First-principles data

BiSbSTeSe (Cm); SevenNet-0+D3(BJ) (machine-learned potential); formation energy -0.3 eV per atom
Ba2SrMg2P4 (C2/m); r²SCAN+rVV10; formation energy -1.2 eV per atom
Pd8Zn2As (Immm); DFT (r2SCAN); formation energy -0.4 eV per atom
Zr2MoB6 (P6/mmm); DFT-PBEsol; formation energy -0.8 eV per atom
Sc2O2Te (P2_1/m); DFT (r2SCAN); formation energy -3.1 eV per atom
Ti3GeC2 (P63/mmc); BLYP; formation energy -0.8 eV per atom
hexagonal close-packed Na; DFT (r2SCAN); formation energy 0.0 eV per atom
La4RuGaTe2 (R-3m); DFT (r2SCAN); formation energy -1.1 eV per atom
Rb2VSe5 (C2); r²SCAN+rVV10; formation energy -0.9 eV per atom
RbKZnGe (Amm2); vdW-DF2; formation energy -0.3 eV per atom
BaSc2S4 (Pnma); DFT (r2SCAN); formation energy -2.3 eV per atom
KBaBi (P-62m); N12; formation energy -0.5 eV per atom
NbCo2Ir (P4/mmm); DFT (r2SCAN); formation energy -0.2 eV per atom
TiTa3O8 (Immm); DFT-PBEsol; formation energy -2.8 eV per atom
TaRuSi (Cmcm); DFT-PBEsol; formation energy -0.6 eV per atom
Ta6GeBi (P4/nmm); DFT (r2SCAN); formation energy -0.1 eV per atom
Cr2Rh5Ir (Pbam); DFT (r2SCAN); formation energy -0.2 eV per atom
Ti3HfCN3 (P4/mmm); hybrid DFT (HSE06); formation energy -1.6 eV per atom
CaGeN (P4/nmm); DFT (LDA); formation energy -1.1 eV per atom
ZrTi2Co (P4/mmm); DFT (r2SCAN); formation energy -0.1 eV per atom
LaTaN2O (Pbcm); SevenNet-l3i5 (machine-learned potential); formation energy -2.0 eV per atom
BaPdSeO6 (P312); DFT (r2SCAN); formation energy -1.3 eV per atom
Pb2SnI6 (C2/m); optB86b-vdW (remark: doubtful: it includes the strain energy of another functional's geometry); formation energy -0.9 eV per atom
BeB2C4N2 (P-3m1); r²SCAN+rVV10; formation energy -0.4 eV per atom